First-principles data

[r2SCAN+D3(BJ)] La₂Pd₄Ga₃Si in C222, Zn_Ga center (4-fold site), 1 in 9 (remark: doubtful: it includes the strain energy of another functional's geometry): substitution energy = 0.39 eV
[LDA] Ag4CdGe2S7 in Cc, B substituting for Ge (site 2 of 2), 1 in 4 (remark: doubtful: it includes the strain energy of another functional's geometry): substitution energy = 0.42 eV
[PBEsol] stannic oxide (SnO₂), Sb_Sn center in a sheet, 1 in 12 (remark: doubtful: two programs disagree under PBEsol): substitution energy = 1.65 eV
[r2SCAN] HfNb₃CN₂ in C2, B_C center, 1 in 5: substitution energy = 0.62 eV
[optPBE-vdW] Mo₃Ir in Pm3̄n, Zn_Mo center, 1 in 24: substitution energy = 0.37 eV
[HSE06] ScAgP2O7 in C2, Si substituting for P, 1 in 6 (remark: doubtful: it includes the strain energy of another functional's geometry): substitution energy = 0.74 eV
[PBEsol] Ga₂Al₄AsSb₅ in C2, Te_Sb center (site 2 of 5), 1 in 15 (remark: doubtful): substitution energy = 0.08 eV
[BEEF-vdW] Pd₄In₃ in R3̄, Sn_In center, 1 in 12 (remark: doubtful: it includes the strain energy of another functional's geometry): substitution energy = 0.00 eV
[r2SCAN+rVV10] HfTaB₄ in P6/mmm, Sc_Hf center, 1 in 4: substitution energy = -0.55 eV
[r2SCAN] RbKNaSb in F-43m, Bi substituting for Sb, 1 in 8: substitution energy = 0.20 eV
[LDA] Mg₂Cd₂Se₃Te in C2, Sb_Se center (site 2 of 2), 1 in 12 (remark: doubtful: it includes the strain energy of another functional's geometry): substitution energy = 2.64 eV
[r2SCAN] Ni₅GeSi in P4/mmm, Al_Ge center, 1 in 4: substitution energy = -0.62 eV
[LDA] NiAs-type SnCu, Pd_Sn center, 1 in 16 (remark: doubtful: it includes the strain energy of another functional's geometry): substitution energy = 0.66 eV
[PBEsol] antiperovskite rubidium auride oxide, Se_O center, 1 in 7: substitution energy = 0.48 eV
[r2SCAN+rVV10] Zr2Pt2AlBi in Fdd2, Au substituting for Pt, 1 in 8: substitution energy = 2.18 eV
[LDA] zincblende indium(III) arsenide in F4̄3m, Ag_In center, 1 in 16 (remark: doubtful): substitution energy = 1.74 eV